Computed values

At the HSE06 level, AlNbO4 [Cmcm] shows a cell volume of 283.1 Å³ and a number of formula units Z of 4.
According to r2SCAN, MnLuCsS3 [Cmcm] has a cell volume of 647.8 Å³ and a number of atoms in the cell of 24.
At the LDA level, Zn2Sc2O5 [P-3m1] shows a cell volume (Z = 1) of 97.45 Å³.
According to r2SCAN+U, V3NaO6 [Cmcm] has a cell volume (40 atoms) of 506.8 Å³.
At the PET-OMat-S (machine-learned potential) level, In2GaAlSeS5 [P1] shows a cell volume (10 atoms) of 210.5 Å³ and a volume per atom of 21.05 Å³.
According to PBEsol, TiV2HfO8 [Pmmm] has a cell volume of 126.9 Å³, a number of atoms in the cell of 12 and a volume per atom of 10.58 Å³.
At the r2SCAN level, GdNi4B [P6/mmm] shows a cell volume of 147.1 Å³, a number of atoms in the cell of 12 and a volume per atom of 12.26 Å³.
According to r2SCAN, URe2 [Cmcm] has a cell volume (Z = 8) of 429.1 Å³.
At the SOGGA level, Zn6Au3CdRh2 [I4mm] shows a cell volume (Z = 2) of 352.1 Å³.
According to r2SCAN+D3(BJ), Ta2S5 [C2/c] has a cell volume (Z = 4) of 588.9 Å³.
At the MACE-MPA-0+D3(BJ) (machine-learned potential) level, Sn2Zn2As3P [C2] shows a cell volume of 392.7 Å³, a number of formula units Z of 2 and a volume per atom of 24.55 Å³.
According to r2SCAN, ZnHgCd2Te4 [R3m] has a cell volume (hexagonal axes) of 806.2 Å³ and a number of formula units Z of 3.
According to PBE, HfZr3O8 [P-4m2] has a cell volume of 137.6 Å³ and a number of formula units Z of 1.
At the Stillinger-Weber (force field) level, Hg2Cd3Se5 [I-4m2] shows a cell volume of 557.3 Å³, a number of formula units Z of 2 and a volume per atom of 27.87 Å³.
According to r2SCAN, Mn4NiIrAl2 [P-4m2] has a cell volume (8 atoms) of 106.7 Å³.
According to PBE, CdMgS2 [P4/mmm] has a cell volume of 78.16 Å³ and a number of atoms in the cell of 4.
According to vdW-DF3-opt2, Ga4NP3 [P3m1] has a cell volume of 145.3 Å³, a number of atoms in the cell of 8 and a volume per atom of 18.16 Å³.
According to PBEsol+D3(BJ)-ATM, Al4GaPAs4 [R3m] has a cell volume (hexagonal axes) of 653.4 Å³ and a number of atoms in the cell of 30.
At the SevenNet-l3i5+D3(BJ) (machine-learned potential) level, In2S5 [C2/m] shows a cell volume of 335.5 Å³, a number of atoms in the cell of 14 and a volume per atom of 23.96 Å³.
At the r2SCAN level, ThLaGeAs [P4/mmm] shows a cell volume (4 atoms) of 115.5 Å³.
According to PBEsol, VCa2O4 [I4/mmm] has a cell volume of 163.0 Å³ and a number of atoms in the cell of 14.
According to PBEsol, Y2MgSiO6 [R-3] has a cell volume (hexagonal axes, Z = 3) of 306.3 Å³ and a volume per atom of 10.21 Å³.
According to PBE+D3(BJ), wurtzite AlP [P63mc] has a cell volume of 81.26 Å³ and a number of atoms in the cell of 4.
At the r2SCAN level, SnCdPt [R-3m] shows a cell volume (hexagonal axes) of 392.2 Å³ and a number of formula units Z of 6.